crystal	symmetry	functional	result
CsSrTaO₄	Cmcm	HSE06	unit cell volume (28 atoms) 460.9 Å³
Mg₂Cd₃Se₅	I4̄m2	PET-OMAD-S (machine-learned potential)	unit cell volume 546.7 Å³; number of formula units Z 2; volume per atom 27.33 Å³
ScNiCuAl	P3̄m1	r2SCAN+rVV10	unit cell volume (8 atoms) 117.5 Å³; volume per atom 14.69 Å³
CoBe	Pm-3m	r²SCAN	unit cell volume (Z = 1) 17.04 Å³; volume per atom 8.520 Å³
HfTi₃O₈	C2/m	PBE	volume of the conventional unit cell 268.4 Å³; number of formula units Z 2
TaGe	F4̄3m	MACE-MPA-0 (machine-learned potential)	unit cell volume 193.6 Å³; number of atoms in the cell 8
VAu₄	Fmmm	HSE06	unit cell volume 331.9 Å³; number of atoms in the cell 20
Sn5Te4Se	I4/m	r2SCAN+rVV10	cell volume V 614.6 Å³; number of atoms in the cell 20; volume per atom 30.73 Å³
Ni₂TiSn	Fm3̄m	r²SCAN	cell volume V (16 atoms) 223.4 Å³; volume per atom 13.96 Å³
K₂Co₂ZrO₆	C2/m	PBE+U	volume of the unit cell (22 atoms) 356.8 Å³; volume per atom 16.22 Å³
Y10Sb3Te3	P-62m	r2SCAN+rVV10	unit cell volume 434.1 Å³; number of atoms in the cell 16
RbSb2Se4	P-1	r2SCAN+rVV10	volume of the unit cell (14 atoms) 418.3 Å³
HgPb₂ZnSeTe₃	Pmm2	HSE06	volume of the unit cell 300.6 Å³; number of formula units Z 1
MgPdO₃	R3̄	r²SCAN	cell volume V (hexagonal axes) 315.2 Å³; number of atoms in the cell 30
BaCu₂O₂	I4₁/amd	PBEsol+D3(BJ)	unit cell volume 310.9 Å³; number of formula units Z 4
orthorhombic silicon disulfide	-	r2SCAN+D4	conventional cell volume (Z = 4) 293.9 Å³
Nb6Cr7	R-3m	SevenNet-0 (machine-learned potential)	volume of the unit cell (hexagonal axes) 582.0 Å³; number of formula units Z 3; volume per atom 14.92 Å³
lead metastannate	R3̄	HSEsol+SOC	cell volume V (hexagonal axes) 522.5 Å³; number of atoms in the cell 30
BaPbSn₂O₆	P4/nbm	PBE	volume of the unit cell 287.5 Å³; number of formula units Z 2
FeF2	C2/m	r2SCAN+U	volume of the unit cell (6 atoms) 76.68 Å³
Co₂AlPb₂	P3̄m1	LDA	unit-cell volume (5 atoms) 90.60 Å³
Y₂GeSiO₇	Cm	r²SCAN	unit cell volume (22 atoms) 298.4 Å³
BaSrTi2O6	Fm-3m	PBEsol	unit cell volume 490.2 Å³; number of atoms in the cell 40
YIrCu	Imma	r²SCAN	cell volume (Z = 4) 203.8 Å³; volume per atom 16.98 Å³